We ran HSE12 on Ru7Co [Fm-3m] and found that its cell volume (Z = 4) is 410.1 Å³ and its volume per atom is 12.81 Å³.
When ThMn$_{2}$GaGe [I4mm, No. 107] is calculated with r2SCAN, the cell volume (10 atoms) is 190.4 Å³ and the volume per atom is 19.04 Å³.
We ran r2SCAN on LiBi$_{3}$O$_{4}$At$_{2}$ [Amm2, No. 38] and found that its cell volume is 436.7 Å³ and its number of atoms in the cell is 20.
When YLuCl$_{6}$ [C2, No. 5] is calculated with PET-OMAD-S+D3(BJ) (machine-learned potential), the cell volume is 440.6 Å³, the number of formula units Z is 2 and the volume per atom is 27.54 Å³.
We ran PET-OMat-S (machine-learned potential) on Co2In2SnBi [Cm] and found that its cell volume is 250.0 Å³ and its number of atoms in the cell is 12.
When ScHO [P63mc] is calculated with r²SCAN+rVV10, the cell volume (6 atoms) is 58.92 Å³ and the volume per atom is 9.820 Å³.
We ran MACE-MPA-0 (machine-learned potential) on ordered RuNiGe$_{0.5}$Si$_{1.5}$ [Pm, No. 6] and found that its cell volume is 106.8 Å³ and its number of atoms in the cell is 8.
When ordered InGa$_{0.5}$Al$_{0.5}$Se$_{3}$ [R3, No. 146] is calculated with r2SCAN, the cell volume (hexagonal axes, 30 atoms) is 700.8 Å³.
We ran PET-OMat-S (machine-learned potential) on TiWAl [Fmm2, No. 42] and found that its cell volume is 578.8 Å³, its number of formula units Z is 12 and its volume per atom is 16.08 Å³.
We ran r2SCAN on Ga$_{2}$TeSe$_{4}$ [I4/m, No. 87] and found that its cell volume (Z = 2) is 375.8 Å³.
When Al$_{3}$Cr$_{4}$TiO$_{12}$ [R$\bar{3}$, No. 148] is calculated with r2SCAN, the cell volume (hexagonal axes) is 1121 Å³, the number of formula units Z is 6 and the volume per atom is 9.340 Å³.
We ran PBEsol on Y$_{2}$AgCu$_{3}$ [P4mm, No. 99] and found that its cell volume (Z = 1) is 107.3 Å³ and its volume per atom is 17.88 Å³.
When FeCrTi2Si2O10 [C2] is calculated with r²SCAN+U, the cell volume is 724.5 Å³ and the number of formula units Z is 4.
We ran r2SCAN on ordered AgHg$_{2}$BSe$_{1.5}$S$_{2.5}$ [P1, No. 1] and found that its cell volume (16 atoms) is 352.5 Å³ and its volume per atom is 22.03 Å³.
When C$_{14}$H$_{10}$ClP [P2$_{1}$, No. 4] is calculated with r²SCAN+rVV10, the cell volume is 541.8 Å³, the number of formula units Z is 2 and the volume per atom is 10.42 Å³.
When CoNiSi$_{2}$ [Pmc2$_{1}$, No. 26] is calculated with SevenNet-0 (machine-learned potential), the cell volume is 95.63 Å³ and the number of formula units Z is 2.
We ran r²SCAN+rVV10 on Zr$_{3}$Co$_{2}$PdAl$_{3}$ [P$\bar{6}$2m, No. 189] and found that its cell volume is 145.6 Å³ and its number of formula units Z is 1.
When PrNd$_{2}$Pm$_{3}$N$_{6}$ [C2/m, No. 12] is calculated with r2SCAN, the cell volume is 407.0 Å³, the number of atoms in the cell is 24 and the volume per atom is 16.96 Å³.
We ran PBEsol on BaCdIn3 [I-4m2] and found that its cell volume is 283.3 Å³, its number of formula units Z is 2 and its volume per atom is 28.33 Å³.
When Pd$_{2}$InO$_{4}$ [I4$_{1}$/a, No. 88] is calculated with r²SCAN+rVV10, the cell volume (28 atoms) is 314.2 Å³.
When Ta$_{3}$TiSi$_{8}$ [C222, No. 21] is calculated with WC, the cell volume (24 atoms) is 342.6 Å³.
When La2Ge5Si [Amm2] is calculated with r²SCAN+rVV10, the cell volume is 343.0 Å³ and the number of formula units Z is 2.
We ran BEEF-vdW on HfZr2S4Se2 [P-3m1] and found that its cell volume is 230.3 Å³ and its number of atoms in the cell is 9.
We ran LDA on V6SbN2 [P312] and found that its cell volume (Z = 1) is 114.4 Å³.
We ran r2SCAN on Ba$_{2}$ZnO$_{3}$ [C2/c, No. 15] and found that its cell volume is 441.1 Å³ and its number of formula units Z is 4.
We ran r2SCAN on RaReO3 [Pm-3m] and found that its cell volume is 68.30 Å³, its number of atoms in the cell is 5 and its volume per atom is 13.66 Å³.
We ran HSE06 on CaIn2CdCl6 [R3] and found that its cell volume (hexagonal axes, Z = 3) is 885.6 Å³.
We ran r2SCAN on Mg$_{3}$Pd [P6$_{3}$/mmc, No. 194] and found that its cell volume (Z = 2) is 155.0 Å³.
When Fe2TeO6 [P42/mnm] is calculated with r²SCAN+U, the cell volume (18 atoms) is 194.6 Å³.
We ran PBEsol on LiScS2 [P-6m2] (remark: doubtful) and found that its cell volume is 81.73 Å³ and its number of formula units Z is 1.
We ran r²SCAN+rVV10 on Lu$_{2}$Y$_{6}$N$_{7}$ [Fm$\bar{3}$m, No. 225] and found that its cell volume is 913.8 Å³ and its number of formula units Z is 4.
We ran r2SCAN on MgNi$_{2}$Be [P4/mmm, No. 123] and found that its cell volume (Z = 1) is 44.32 Å³.